Computed values

[PET-OMat-S (machine-learned potential)] ZrTi₂O (space group Cmmm, no. 65): unit cell volume (Z = 2) = 120.2 Å³
[GGA-PBE] MnFe₃ (space group P2/m, no. 10): unit cell volume (4 atoms) = 45.34 Å³
[RPBE] Co4HfVSi4 (space group Cmmm) (remark: doubtful): unit cell volume = 267.1 Å³, number of atoms in the cell = 20
[HSE] CaLaAlO4 (space group Pnma): unit cell volume = 420.3 Å³, number of formula units Z = 4
[r2SCAN+rVV10] InAlI₄ (space group P2₁/m, no. 11): unit cell volume = 985.4 Å³, number of formula units Z = 4, volume per atom = 41.06 Å³
[r²SCAN] CdAl₂S₄ (space group Imma, no. 74): unit cell volume = 675.4 Å³, number of formula units Z = 4
[r²SCAN] CaLa5S8 (space group I-4): unit cell volume = 666.7 Å³, number of formula units Z = 2, volume per atom = 23.81 Å³
[r²SCAN] ReN₂ (space group P2₁/c, no. 14): unit cell volume = 107.3 Å³, number of atoms in the cell = 12, volume per atom = 8.940 Å³
[r²SCAN] TmLu₃Al₈ (space group P3m1, no. 156): unit cell volume = 229.8 Å³, number of atoms in the cell = 12
[r2SCAN+U] Lu3CuO6 (space group P-1): unit cell volume (Z = 1) = 122.0 Å³
[GGA-PBEsol] MgBe₂P₂ (space group P3̄m1, no. 164): unit cell volume = 70.35 Å³, number of formula units Z = 1, volume per atom = 14.07 Å³
[PBE+D3(BJ)] 3R-CaSi2 (space group R-3m): unit cell volume (hexagonal axes, Z = 3) = 194.9 Å³
[r²SCAN] PtBe (space group Pnma, no. 62): unit cell volume = 96.00 Å³, number of atoms in the cell = 8
[SCAN] SrAl₂Si₂ (space group P3̄m1, no. 164): unit cell volume = 112.7 Å³, number of atoms in the cell = 5
[rev-vdW-DF2] ScGe₂SbTe₅ (space group P3m1, no. 156): unit cell volume (Z = 1) = 262.5 Å³
[r2SCAN+rVV10] CuPt-ordered In₀.₅Ga₀.₅Sb (space group R3m, no. 160): unit cell volume (hexagonal axes, 12 atoms) = 378.6 Å³, volume per atom = 31.55 Å³
[r²SCAN] Nb2O5 (space group C2/m): unit cell volume = 241.2 Å³, number of formula units Z = 2
[LDA] MgSnTe₂ (space group R3̄m, no. 166): unit cell volume (hexagonal axes, Z = 6) = 680.5 Å³
[r2SCAN+rVV10] CaReO₄I (space group C2/m, no. 12): unit cell volume = 682.9 Å³, number of atoms in the cell = 28
[RPBE] TiWN (space group P3m1, no. 156): unit cell volume (3 atoms) = 37.40 Å³
[GGA-PBEsol] rock-salt LiBr (space group Fm-3m): unit cell volume (8 atoms) = 158.6 Å³
[r²SCAN] Er₃SiO₄(SeO₃)₂F (space group Pnna, no. 52): unit cell volume = 913.2 Å³, number of formula units Z = 4
[revPBE] SiPb (space group Fm-3m): unit cell volume (Z = 4) = 208.8 Å³
[Tersoff (force field)] Ge (space group C2/m, no. 12): unit cell volume = 383.4 Å³, number of atoms in the cell = 16, volume per atom = 23.96 Å³